First-principles data

* SiH (R-3m): rev-vdW-DF2 conventional cell volume (hexagonal axes) 192.3 Å³, number of formula units Z 6
* YMn2GaGe (I4mm): r2SCAN conventional cell volume (Z = 2) 181.4 Å³, volume per atom 18.14 Å³
* Sr2CuAuIn4 (Amm2): HSE06 volume of the unit cell 406.8 Å³, number of atoms in the cell 16
* D022 TaAl3: PET-OMat-S (machine-learned potential) unit-cell volume (Z = 2) 128.0 Å³
* RuPt2NiAl4 (Cmmm): r2SCAN conventional cell volume (16 atoms) 214.2 Å³
* FeGaAl (I4mm): r2SCAN cell volume V (Z = 2) 77.58 Å³
* Li4Au2GePb (R3m): PBE volume of the unit cell (hexagonal axes) 409.7 Å³, number of formula units Z 3
* Ni3Sn (Pmmn): r2SCAN volume of the unit cell 100.2 Å³, number of formula units Z 2
* Zr7Pd16TlGa8 (Fm-3m): r2SCAN volume of the unit cell (Z = 4) 2118 Å³, volume per atom 16.55 Å³
* Ca2CoMnSi2O10 (P-1): r2SCAN cell volume 173.3 Å³, number of formula units Z 1, volume per atom 10.83 Å³
* Er2NiBi2 (R3m): PBEsol volume of the unit cell (hexagonal axes) 371.6 Å³, number of atoms in the cell 15
* Sc4PtZn3 (Pmmm): r2SCAN conventional cell volume (Z = 1) 145.5 Å³, volume per atom 18.19 Å³
* ReB4 (P63/mmc): optB86b-vdW conventional cell volume (10 atoms) 80.60 Å³, volume per atom 8.060 Å³
* HfW4Se10 (P-3m1): r2SCAN+rVV10 unit cell volume (15 atoms) 322.8 Å³, volume per atom 21.52 Å³
* ZrCrS2 (Pmm2): PBE (remark: not the ground state) unit-cell volume (4 atoms) 64.34 Å³, volume per atom 16.09 Å³
* AuIn2PuO8 (C2/m): r2SCAN+U cell volume V 322.3 Å³, number of atoms in the cell 24, volume per atom 13.43 Å³